Computed values

Calculations on SiB6 in R-3m with r²SCAN yield a ħω_p of 3.15 eV, a root-mean-square Fermi velocity of 4.05 ×10⁵ m/s, a resistivity–mean free path product (ρλ) of 22.3 ×10⁻¹⁶ Ω m², a plasma frequency along the direction where it is lowest of 1.35 eV, a maximum plasma frequency of 3.74 eV and an electrical resistivity times electron mean free path (ρ·λ) for transport along the best axis of 16.3 ×10⁻¹⁶ Ω m².

With r²SCAN, we obtain for Nb2NiRh in I4/mmm a ħω_p of 6.35 eV, a root-mean-square Fermi velocity of 5.30 ×10⁵ m/s, a resistivity–mean free path product (ρλ) of 7.09 ×10⁻¹⁶ Ω m², a plasma frequency along the direction where it is lowest of 6.21 eV, a maximum plasma frequency of 6.62 eV and an electrical resistivity times electron mean free path (ρ·λ) for transport along the best axis of 6.32 ×10⁻¹⁶ Ω m².

With r²SCAN, we obtain for Ce4CNH2 in #10 a ħω_p of 1.07 eV, a root-mean-square Fermi velocity of 0.88 ×10⁵ m/s, a resistivity–mean free path product (ρλ) of 43.8 ×10⁻¹⁶ Ω m², a plasma frequency along the direction where it is lowest of 0.66 eV, a maximum plasma frequency of 1.24 eV and an electrical resistivity times electron mean free path (ρ·λ) for transport along the best axis of 34.7 ×10⁻¹⁶ Ω m².

Calculations on VRu2Ir in Ama2 with r²SCAN yield a ħω_p of 4.52 eV, a root-mean-square Fermi velocity of 3.36 ×10⁵ m/s, a resistivity–mean free path product (ρλ) of 9.23 ×10⁻¹⁶ Ω m², a plasma frequency along the direction where it is lowest of 3.96 eV, a maximum plasma frequency of 5.37 eV and an electrical resistivity times electron mean free path (ρ·λ) for transport along the best axis of 6.35 ×10⁻¹⁶ Ω m².

Calculations on SrScMg2 in P4/mmm with r²SCAN yield a ħω_p of 3.79 eV, a root-mean-square Fermi velocity of 4.31 ×10⁵ m/s, a resistivity–mean free path product (ρλ) of 15.3 ×10⁻¹⁶ Ω m², a plasma frequency along the direction where it is lowest of 2.88 eV, a maximum plasma frequency of 4.17 eV and an electrical resistivity times electron mean free path (ρ·λ) for transport along the best axis of 13.0 ×10⁻¹⁶ Ω m².

Calculations on Ga3Au2Y2 in #12 with r²SCAN yield a ħω_p of 4.08 eV, a root-mean-square Fermi velocity of 6.40 ×10⁵ m/s, a resistivity–mean free path product (ρλ) of 19.9 ×10⁻¹⁶ Ω m², a plasma frequency along the direction where it is lowest of 3.59 eV, a maximum plasma frequency of 4.61 eV and an electrical resistivity times electron mean free path (ρ·λ) for transport along the best axis of 16.0 ×10⁻¹⁶ Ω m².

Calculations on HgPd6V in #123 with r²SCAN yield a ħω_p of 3.25 eV, a root-mean-square Fermi velocity of 3.06 ×10⁵ m/s, a resistivity–mean free path product (ρλ) of 16.5 ×10⁻¹⁶ Ω m², a plasma frequency along the direction where it is lowest of 2.33 eV, a maximum plasma frequency of 3.63 eV and an electrical resistivity times electron mean free path (ρ·λ) for transport along the best axis of 14.1 ×10⁻¹⁶ Ω m².

Calculations on Cu5Pt2Pd2 in #2 with r²SCAN yield a ħω_p of 4.78 eV, a root-mean-square Fermi velocity of 5.36 ×10⁵ m/s, a resistivity–mean free path product (ρλ) of 12.7 ×10⁻¹⁶ Ω m², a plasma frequency along the direction where it is lowest of 3.80 eV, a maximum plasma frequency of 5.29 eV and an electrical resistivity times electron mean free path (ρ·λ) for transport along the best axis of 11.0 ×10⁻¹⁶ Ω m².